DFT results

r2SCAN meta-GGA gives a dilute Cd solute in CdNb15N16 (space group Fmm2) a dopant solution energy of 3.11 eV, a dopant solution energy at the solubility limit of 3.11 eV, a solute misfit volume ΔV of 3.9 Å^3 and a dopant–vacancy binding energy of 0.47 eV.